DFT results

According to PBEsol, RbPN2 (space group I4/mcm) has a cell volume (16 atoms) of 321.5 Å³ and a volume per atom of 20.09 Å³.
At the r2SCAN+rVV10 level, Zn3Cs2O4 (space group C2/c) shows a cell volume of 589.3 Å³, a number of atoms in the cell of 36 and a volume per atom of 16.37 Å³.
At the SevenNet-0+D3(BJ) (machine-learned potential) level, ScSeCl (space group F-43m) shows a unit cell volume of 261.9 Å³ and a number of formula units Z of 4.
According to LDA, MgZnO2 (space group P-4m2) has a unit-cell volume of 45.81 Å³ and a number of formula units Z of 1.
At the r2SCAN level, Mg6ScLa2 (space group P6/mmm) shows a cell volume V of 240.7 Å³, a number of formula units Z of 1 and a volume per atom of 26.74 Å³.
At the PET-OMAD-S (machine-learned potential) level, HfTi4C2N3 (space group C2/m) shows a unit cell volume (20 atoms) of 200.3 Å³ and a volume per atom of 10.02 Å³.
At the r2SCAN level, TaB (space group P63/mmc) shows a unit cell volume (Z = 4) of 93.12 Å³.
According to r2SCAN+rVV10, BiScSr (space group I4/mmm) has a volume of the unit cell (12 atoms) of 376.9 Å³.